First-principles data

crystal	symmetry	functional	result
Ta4SnC2As	P-6m2	r²SCAN	shear modulus 101 GPa; Young's modulus 259 GPa; Poisson ratio 0.29; density 13.1 g/cm³; hydrostatic bulk modulus 203 GPa; universal anisotropy index 0.35
La2Cu3Ga4Al	P-4m2	r²SCAN	shear modulus 51.3 GPa; Young's modulus 130 GPa; Poisson ratio 0.26; density 6.87 g/cm³; hydrostatic bulk modulus 91.2 GPa; universal anisotropy index 0.49
NdPdGe2	Cmcm	r²SCAN	shear modulus 37.7 GPa; Young's modulus 101 GPa; Poisson ratio 0.33; density 8.04 g/cm³; hydrostatic bulk modulus 99.1 GPa; universal anisotropy index 0.27
BaDy2MnO5	Pnma	r2SCAN+U	shear modulus 67.3 GPa; Young's modulus 173 GPa; Poisson ratio 0.29; density 7.81 g/cm³; hydrostatic bulk modulus 134 GPa; universal anisotropy index 0.45
Sc6IrAl5	Cmmm	r²SCAN	shear modulus 44.8 GPa; Young's modulus 116 GPa; Poisson ratio 0.29; density 4.43 g/cm³; hydrostatic bulk modulus 92.1 GPa; universal anisotropy index 4.8
Ca2Ga2Se2S3	P-3m1	r²SCAN	shear modulus 17 GPa; Young's modulus 42 GPa
Mg2ZrAl	P4/mmm	r²SCAN	shear modulus 53.1 GPa; Young's modulus 129 GPa; Poisson ratio 0.21; density 3.47 g/cm³; hydrostatic bulk modulus 73.9 GPa; universal anisotropy index 0.85
Ni12IrZn3	P4/mmm	r²SCAN	shear modulus 89.3 GPa; Young's modulus 234 GPa; Poisson ratio 0.31; density 10.2 g/cm³; hydrostatic bulk modulus 205 GPa; universal anisotropy index 1.3
BaTi(PO4)2	C2/m	r²SCAN	shear modulus 46 GPa; Young's modulus 113 GPa
cadmium tin phosphide (CdSnP2)	Pna2_1	r²SCAN	shear modulus 31 GPa; Young's modulus 80 GPa
LuNi5	P6/mmm	r²SCAN	shear modulus 83.5 GPa; Young's modulus 216 GPa; Poisson ratio 0.29; density 10 g/cm³; hydrostatic bulk modulus 172 GPa; universal anisotropy index 0.11
La3Rh2Al9	Immm	r²SCAN	shear modulus 58.6 GPa; Young's modulus 144 GPa; Poisson ratio 0.23; density 5.13 g/cm³; hydrostatic bulk modulus 86.0 GPa; universal anisotropy index 0.43